crystal; space group; case; method; remark; result
Mg-Ta-Pt compound MgTaPt2; Fm-3m; -; GGA-PBEsol; -; lowest zone-center optical phonon frequency (negative if imaginary) 31.79 cm⁻¹
BeCdSi2As4; I-4; uniaxial [001] strain of -0.75%; GGA-PBEsol; -; lowest zone-center optical phonon frequency (negative if imaginary) 70.24 cm⁻¹
tin rhenium molybdenum sulfide Sn2ReMoS8; P3m1; -; r2SCAN+rVV10; doubtful: differences from other cells or methods may come from unequal k-meshes, smearings or other settings; lowest zone-center optical phonon frequency (negative if imaginary) -41.53 cm⁻¹
CoB; Pnma; -3% biaxial strain in the (010) plane; HSE; -; lowest zone-center optical phonon frequency (negative if imaginary) 200.0 cm⁻¹
titanium sulfide TiS; P-6m2; [1-100], [0001] shear strain component = +1.5%; GFN1-xTB (tight binding); -; lowest zone-center optical phonon frequency (negative if imaginary) 238.7 cm⁻¹
CuAl2AsTe2; I-4m2; -; LDA+U; -; lowest zone-center optical phonon frequency (negative if imaginary) 56.32 cm⁻¹
ordered In0.5Ga0.25Al0.25Sb0.75As0.25; P1; +2% biaxial (001) strain at constant perpendicular cell length; PET-MAD-S 1.6 (machine-learned potential); -; lowest zone-center optical phonon frequency (negative if imaginary) 55.36 cm⁻¹
WNbS2Se2; P-6m2; -; rVV10; -; lowest zone-center optical phonon frequency (negative if imaginary) 21.05 cm⁻¹
LiSrP; P-6m2; -1.2% biaxial strain in the (11-20) plane; AM05; -; lowest zone-center optical phonon frequency (negative if imaginary) 136.5 cm⁻¹
magnesium gallium selenide MgGa2Se4; R-3m; -; rev-vdW-DF2; -; lowest zone-center optical phonon frequency (negative if imaginary) 32.79 cm⁻¹
cesium mercury lead sulfide Cs2Hg3Pb2S8; P-1; -; r²SCAN; -; lowest zone-center optical phonon frequency (negative if imaginary) 23.81 cm⁻¹
RhAlF6; R-3; -; GGA-PBEsol; -; lowest zone-center optical phonon frequency (negative if imaginary) 158.2 cm⁻¹
LuBrI2; P2_1/m; -1.5% (010) biaxial strain; rVV10; -; lowest zone-center optical phonon frequency (negative if imaginary) 37.97 cm⁻¹
Hf-Ti-Os-Al compound HfTi2Os3Al6; Imm2; -; PET-OMat-S (machine-learned potential); -; lowest zone-center optical phonon frequency (negative if imaginary) 59.42 cm⁻¹
wurtzite InAs; P63mc; +2% uniaxial strain along [11-20], other dimensions held; PET-MAD-S 1.6 (machine-learned potential); -; lowest zone-center optical phonon frequency (negative if imaginary) 46.35 cm⁻¹
Al4P2AsSb; P-4m2; -; r²SCAN; -; "lowest zone-center optical phonon frequency (negative if imaginary) 74.43 cm⁻¹; mean phonon thermal conductivity κph at a temperature of 300 K 38.87 W m-1 K-1; 300 K lattice thermal conductivity (LTC) transverse to the c axis 44.99 W m-1 K-1; c-axis lattice thermal conductivity at 300 K 26.62 W m-1 K-1; average lattice thermal conductivity of the isotopically pure crystal at 300 K 39.43 W m-1 K-1"
barium chromium nickel arsenide BaCrNiAs2; I-4m2; at 16 GPa; SevenNet-l3i5 (machine-learned potential); doubtful: it relaxed to a cell whose proportions differ from the given one's by over 8%; lowest zone-center optical phonon frequency (negative if imaginary) 104.2 cm⁻¹
beta-MoGe2; -; uniaxial [001] strain of +0.8%; r²SCAN; -; lowest zone-center optical phonon frequency (negative if imaginary) 186.8 cm⁻¹
PdSeO3; P21/m; -; r2SCAN+rVV10; -; lowest zone-center optical phonon frequency (negative if imaginary) 101.5 cm⁻¹
hafnium tin sulfide Hf2SnS6; P-3m1; at 0.5 GPa; HSE06+D3; -; lowest zone-center optical phonon frequency (negative if imaginary) 16.23 cm⁻¹
In5As3SO2; Pmm2; uniaxial [100] strain of -1.6%; PET-OMat-S (machine-learned potential); -; lowest zone-center optical phonon frequency (negative if imaginary) 20.41 cm⁻¹
Pb3HgSeTe3; Amm2; -; r²SCAN; -; lowest zone-center optical phonon frequency (negative if imaginary) 26.11 cm⁻¹
kesterite Cu2ZnSnS4; -; uniaxial [001] strain of -3%; GGA-PBEsol; -; lowest zone-center optical phonon frequency (negative if imaginary) 74.34 cm⁻¹
Nb; Fddd; +0.75% biaxial strain in the (010) plane; r²SCAN; -; lowest zone-center optical phonon frequency (negative if imaginary) 37.62 cm⁻¹
Na2ThAs2; P-3m1; -; GGA-PBEsol; -; "lowest zone-center optical phonon frequency (negative if imaginary) 109.1 cm⁻¹; mean clamped-ion dielectric constant 10.66; directionally averaged long-wavelength refractive index 3.265"
Y-Pd compound YPd; Cmcm; -; r²SCAN; -; lowest zone-center optical phonon frequency (negative if imaginary) 91.49 cm⁻¹
Ag2HgGeS3Te; Cm; -1.5% (001) biaxial strain; optPBE-vdW; -; lowest zone-center optical phonon frequency (negative if imaginary) 14.67 cm⁻¹
ordered In0.5Al0.5P0.5As0.5; Pmm2; uniaxial [001] strain of +1.5%; HSE; -; lowest zone-center optical phonon frequency (negative if imaginary) 51.82 cm⁻¹
hafnium molybdenum nitride Hf3MoN4; I4/mmm; -; GGA-PBEsol; -; lowest zone-center optical phonon frequency (negative if imaginary) -126.0 cm⁻¹
Ga3Al2N2Sb3; R3m; -; GGA-PBEsol; -; lowest zone-center optical phonon frequency (negative if imaginary) 29.72 cm⁻¹
Ga7P4Sb3; R3m; -; GGA-PBEsol; -; lowest zone-center optical phonon frequency (negative if imaginary) 30.76 cm⁻¹
calcium cadmium zinc sulfide CaCdZnS3; Cm; -; GGA-PBEsol; -; "lowest zone-center optical phonon frequency (negative if imaginary) 50.17 cm⁻¹; mean clamped-ion dielectric constant 5.252; directionally averaged long-wavelength refractive index 2.292"